Calculated properties

B₄PN₃ (space group P4̄3m) by GFN1-xTB (tight binding) -> cell volume (8 atoms) 59.06 Å³